First-principles data

| Formula | Symmetry | Theory | Remark | Result |
|---|---|---|---|---|
| nickel indium sulfide | C2/m | rVV10 | - | total magnetic moment 0.00 μB per formula unit |
| CoZnGa2 | P42/mnm | r2SCAN+rVV10 | - | total spin moment 0.00 μB per formula unit |
| Tl2ScPaTe4 | P2/m | r2SCAN+rVV10 | - | magnetic moment 2.0 μB/formula unit |
| PrZn3P3 | P63/mmc | r2SCAN meta-GGA | 4f moments left out | magnetic moment 0.00 μB per formula unit |